At the r²SCAN+rVV10 and r²SCAN level, TiGeSe₄ in Cmc2₁, no. 36 shows an electron Fröhlich parameter α_e of 0.437, a polaron binding energy E_pol (electron) of 11 meV, a polaron mass for electrons of 0.76 m_0, a Frohlich coupling strength for holes of 0.408, a stabilisation energy of the hole polaron of 9.9 meV and a polaron effective mass m_p* (holes) of 0.59 m_0.
At the r2SCAN level, MgZn4O5 in P3m1 shows an electron Fröhlich parameter α_e of 0.955, a polaron binding energy E_pol (electron) of 70 meV, a polaron mass for electrons of 0.32 m_0 and a mean polar LO phonon energy of 72 meV.
According to r2SCAN, ZnCN2 in R-3m has an electron Fröhlich parameter α_e of 2.37, a polaron binding energy E_pol (electron) of 127 meV, a polaron mass for electrons of 1.1 m_0, a Frohlich coupling strength for holes of 3.13, a stabilisation energy of the hole polaron of 168 meV and a mean polar LO phonon energy of 52 meV.
According to r2SCAN, TiAs₂O₇ in C2/c, no. 15 has an electron Fröhlich parameter α_e of 3.21, a polaron binding energy E_pol (electron) of 262 meV, a polaron mass for electrons of 3.0 m_0, a Frohlich coupling strength for holes of 5.84 and a mean polar LO phonon energy of 78 meV.
According to r2SCAN, SrCuScSeS₂ in Cmcm, no. 63 has an electron Fröhlich parameter α_e of 1.90, a polaron binding energy E_pol (electron) of 60 meV, a polaron mass for electrons of 1.3 m_0, a Frohlich coupling strength for holes of 1.71, a stabilisation energy of the hole polaron of 54 meV and a polaron effective mass m_p* (holes) of 0.95 m_0.
According to r2SCAN, tetragonal LaVO₄ in I4₁/amd, no. 141 has an electron Fröhlich parameter α_e of 3.11, a polaron binding energy E_pol (electron) of 188 meV, a polaron mass for electrons of 2.4 m_0 and a mean polar LO phonon energy of 58 meV.
According to r2SCAN, Hf₂ZrPt₄Sb₄ in I4̄2m, no. 121 has an electron Fröhlich parameter α_e of 0.170, a polaron binding energy E_pol (electron) of 3.8 meV, a polaron mass for electrons of 0.55 m_0 and a mean polar LO phonon energy of 22 meV.
At the r2SCAN level, KSbF4 in Pmmn shows an electron Fröhlich parameter α_e of 15.8, a Frohlich coupling strength for holes of 15.2 and a mean polar LO phonon energy of 40 meV.
At the r²SCAN+rVV10 and r²SCAN level, yellow-phase RbSnI3 in Pnma shows an electron Fröhlich parameter α_e of 3.72, a polaron binding energy E_pol (electron) of 53 meV, a Frohlich coupling strength for holes of 3.69, a stabilisation energy of the hole polaron of 53 meV and a polaron effective mass m_p* (holes) of 1.6 m_0.
According to r2SCAN, LaHfSbO₆ in P312, no. 149 has an electron Fröhlich parameter α_e of 2.37, a polaron binding energy E_pol (electron) of 149 meV, a polaron mass for electrons of 0.90 m_0 and a mean polar LO phonon energy of 61 meV.
According to r2SCAN, Ba4PtO6 in R-3c has an electron Fröhlich parameter α_e of 5.01, a polaron binding energy E_pol (electron) of 219 meV, a Frohlich coupling strength for holes of 3.75, a stabilisation energy of the hole polaron of 161 meV, a polaron effective mass m_p* (holes) of 3.4 m_0 and a mean polar LO phonon energy of 41 meV.
According to r²SCAN+rVV10 and r²SCAN, ordered CuAlTe₁.₅Se₀.₅ in C2, no. 5 has an electron Fröhlich parameter α_e of 0.166, a polaron binding energy E_pol (electron) of 6.2 meV, a polaron mass for electrons of 0.19 m_0, a Frohlich coupling strength for holes of 0.265, a stabilisation energy of the hole polaron of 9.9 meV and a mean polar LO phonon energy of 37 meV.
According to r²SCAN+rVV10 and r²SCAN, CuCd₂GaTe₄ in I4̄2m, no. 121 has an electron Fröhlich parameter α_e of 0.171, a polaron binding energy E_pol (electron) of 3.5 meV, a polaron mass for electrons of 0.084 m_0, a Frohlich coupling strength for holes of 0.410, a stabilisation energy of the hole polaron of 8.3 meV and a mean polar LO phonon energy of 20 meV.
According to r2SCAN, Sm₂ThS₅ in Pnma, no. 62 has an electron Fröhlich parameter α_e of 1.46, a polaron binding energy E_pol (electron) of 51 meV, a polaron mass for electrons of 0.92 m_0, a Frohlich coupling strength for holes of 1.70, a stabilisation energy of the hole polaron of 59 meV and a polaron effective mass m_p* (holes) of 1.4 m_0.
At the r²SCAN+rVV10 and r²SCAN level, Nb₂S₉ in P1̄, no. 2 shows an electron Fröhlich parameter α_e of 0.494, a polaron binding energy E_pol (electron) of 12 meV, a polaron mass for electrons of 1.7 m_0, a Frohlich coupling strength for holes of 0.609, a stabilisation energy of the hole polaron of 14 meV and a polaron effective mass m_p* (holes) of 2.4 m_0.
According to r2SCAN, Bi₁₀O₁₂(SeO₄)₃ in C2, no. 5 has an electron Fröhlich parameter α_e of 3.26, a polaron binding energy E_pol (electron) of 144 meV, a polaron mass for electrons of 2.0 m_0 and a mean polar LO phonon energy of 42 meV.
At the r²SCAN+rVV10 and r²SCAN level, Sn2TeS3 in C2/m shows an electron Fröhlich parameter α_e of 0.672, a polaron binding energy E_pol (electron) of 21 meV, a polaron mass for electrons of 0.48 m_0, a Frohlich coupling strength for holes of 0.880, a stabilisation energy of the hole polaron of 28 meV and a polaron effective mass m_p* (holes) of 0.69 m_0.
According to r²SCAN+rVV10 and r²SCAN, Y3Au3Bi4 in I-43d has an electron Fröhlich parameter α_e of 0.091, a polaron binding energy E_pol (electron) of 1.3 meV, a polaron mass for electrons of 0.18 m_0, a Frohlich coupling strength for holes of 0.192, a stabilisation energy of the hole polaron of 2.8 meV and a polaron effective mass m_p* (holes) of 0.74 m_0.
According to r²SCAN+rVV10 and r²SCAN, K₂PtCl₄ in P4/mmm, no. 123 has an electron Fröhlich parameter α_e of 3.99, a polaron binding energy E_pol (electron) of 84 meV and a mean polar LO phonon energy of 20 meV.
At the r2SCAN level, Ho₃ScO₆ in R3̄, no. 148 shows an electron Fröhlich parameter α_e of 1.78, a polaron binding energy E_pol (electron) of 137 meV, a polaron mass for electrons of 0.75 m_0 and a mean polar LO phonon energy of 75 meV.
According to r2SCAN, defect chalcopyrite HgGa₂S₄ has an electron Fröhlich parameter α_e of 0.848, a polaron binding energy E_pol (electron) of 23 meV, a polaron mass for electrons of 0.25 m_0, a Frohlich coupling strength for holes of 1.71 and a stabilisation energy of the hole polaron of 47 meV.
At the r2SCAN level, Ca₈N₄Se in F4̄3m, no. 216 shows an electron Fröhlich parameter α_e of 1.33, a polaron binding energy E_pol (electron) of 60 meV, a Frohlich coupling strength for holes of 2.11 and a stabilisation energy of the hole polaron of 97 meV.
According to r2SCAN, ZnPt(CN)₄ in P4₂/mcm, no. 132 has an electron Fröhlich parameter α_e of 3.71, a polaron binding energy E_pol (electron) of 141 meV and a mean polar LO phonon energy of 36 meV.
At the r2SCAN level, β-HfMo₂O₈ shows an electron Fröhlich parameter α_e of 2.91, a polaron binding energy E_pol (electron) of 206 meV, a polaron mass for electrons of 3.3 m_0 and a mean polar LO phonon energy of 68 meV.